Sc$_2$HfN$_2$ in Immm, orthorhombic
functional: GGA-PBEsol
bulk modulus: 168 GPa

Ca$_3$NiSi$_6$ in P$\bar{3}$m1, trigonal
functional: GGA-PBEsol
bulk modulus: 75 GPa

NbVWMo in F-43m
functional: r²SCAN
bulk modulus: 238 GPa

Be$_7$SnTe$_8$ in P3m1, trigonal
functional: r²SCAN+rVV10
bulk modulus: 56 GPa

Sc$_6$PdPt$_5$ in Cmmm, orthorhombic
functional: r²SCAN
bulk modulus: 144 GPa

CaBr2·4H2O in P-1
functional: r²SCAN+rVV10
bulk modulus: 27 GPa

CoCu2 in Cmcm
functional: r²SCAN
bulk modulus: 166 GPa

BaIrPdGe$_2$ in I$\bar{4}$m2, tetragonal
functional: r²SCAN
bulk modulus: 67 GPa

ZrMn6Ge5Sb in P-6m2
functional: r²SCAN
bulk modulus: 125 GPa

CrBO$_4$ in I$\bar{4}$, tetragonal
functional: SevenNet-l3i5 (machine-learned potential)
bulk modulus: 28 GPa

CoNb$_4$Se$_8$ in P6$_3$/mmc, hexagonal
functional: r²SCAN
bulk modulus: 67 GPa

Nb$_4$Cr$_2$Si$_5$ in Ibam, orthorhombic
functional: r²SCAN
bulk modulus: 174 GPa

NiTi$_2$Te$_4$ in P2/c, monoclinic
functional: r²SCAN
bulk modulus: 50 GPa

Sc$_2$MnB$_2$ in P4/mbm, tetragonal
functional: r²SCAN
bulk modulus: 117 GPa

Sr$_3$PbO$_4$ in Pm$\bar{3}$m, cubic, on the lattice of Sr3CaO4
functional: PBEsol+U
bulk modulus: 121 GPa

In$_2$Al$_2$AsBi$_3$ in P3m1, trigonal
functional: PET-MAD-S 1.6+D3(BJ) (machine-learned potential)
bulk modulus: 46 GPa

HfPd5Ge in P4/mmm
functional: r²SCAN
bulk modulus: 177 GPa

La$_6$Sn$_3$N$_2$ in I4/mmm, tetragonal
functional: r²SCAN
bulk modulus: 56 GPa

HfZrIr$_2$ in Cmcm, orthorhombic
functional: r²SCAN
bulk modulus: 208 GPa

BaPd(PO$_4$)$_2$ in R$\bar{3}$, rhombohedral
functional: r²SCAN
bulk modulus: 69 GPa

Sc$_5$CoSn$_3$ in P6$_3$/mcm, hexagonal
functional: r²SCAN
bulk modulus: 79 GPa

BaMnSnS$_4$ in Fdd2, orthorhombic
functional: r²SCAN+rVV10
bulk modulus: 37 GPa

NiAs-type PtSb in P6$_3$/mmc, hexagonal
functional: r²SCAN
bulk modulus: 137 GPa

InGa$_2$AlAs$_4$ in I$\bar{4}$, tetragonal
functional: PET-OMAD-S (machine-learned potential)
bulk modulus: 61 GPa